Computed values

zirconium germanate (ZrGeO4) (I41/amd, no. 141), (1 1 0) facet, 11.9 Å thick layer | SevenNet-l3i5+D3(BJ) (machine-learned potential) | surface energy σ: 1.35 J/m²
PdAg2(1 0 7) (I4/mmm, no. 139) | r²SCAN+rVV10 | surface energy σ: 1.51 J/m²
LuYO3 (P63cm), (11-20) surface | DFT-r2SCAN | surface energy σ: 1.15 J/m²
Li2In3Sn3(0 3 1) (Imm2, no. 44) | DFT-r2SCAN | surface energy σ: 0.57 J/m²
Al2Cu (P21/m), (010) surface, 5.6 Å film | EAM (force field) | surface energy σ: 1.40 J/m²
Nb2Ru6B(1 1 1) (Fm-3m, no. 225), 13.6 Å thick layer | DFT-PBEsol | surface energy σ: 3.00 J/m²
Mg2CdS3(1 0 0) (Fdd2, no. 43) | DFT-r2SCAN | surface energy σ: 0.60 J/m²
rhombohedral chromium(III) selenide(0001), terminated by a half layer of Cr, with 3 Se beneath | DFT-r2SCAN | surface energy σ: 0.62 J/m²
Zr6RuO (P-1), (010) surface | DFT-r2SCAN | surface energy σ: 1.73 J/m²
Sc4Mg3Cu(1 1 0) (P4/mmm, no. 123) | DFT-r2SCAN | surface energy σ: 1.18 J/m²
BaScSb2(1 0 0) (P21/c, no. 14) | r²SCAN+rVV10 | surface energy σ: 0.59 J/m²
Ni5Ga4Al(1 0 1) (P4/mmm, no. 123), 8.5 Å thick layer | MACE-MPA-0 (machine-learned potential) | surface energy σ: 1.72 J/m²
In2Se5(1 0 0) (I4/m, no. 87), 7.3 Å thick layer | DFT-PBEsol | surface energy σ: 0.22 J/m²
koutekite (Cu5As2), (1 2 1) facet | DFT-r2SCAN | surface energy σ: 0.50 J/m²
HoNiGe3(1 3 1) (Cmmm, no. 65), treated as non-magnetic | DFT-r2SCAN | surface energy σ: 1.09 J/m²
Ag2CdSnSe3S(0 1 0) (Cm, no. 8) | r²SCAN+rVV10 (remark: perhaps lowered by a distortion) | surface energy σ: 0.53 J/m²